Simulation summary

Calculations on 193Ir Mössbauer spectroscopy of Zn2IrSr2 [C2/m] with r2SCAN meta-GGA yield an isomer shift at Ir nuclei with respect to a metallic Ir absorber of 1.24 mm/s.
With r²SCAN+rVV10, we obtain for 193Ir Mössbauer spectroscopy of Au2IrBa8 [C2/m] an isomer shift at Ir nuclei with respect to a metallic Ir absorber of 3.18 mm/s.
With r2SCAN meta-GGA, we obtain for 193Ir Mössbauer spectroscopy of Ir2TaScCa [I-4m2] an isomer shift at Ir nuclei with respect to a metallic Ir absorber of 2.81 mm/s.
Calculations on 193Ir Mössbauer spectroscopy of IrCaGe2Si [I4mm] with r2SCAN meta-GGA yield an isomer shift at Ir nuclei with respect to a metallic Ir absorber of 0.51 mm/s.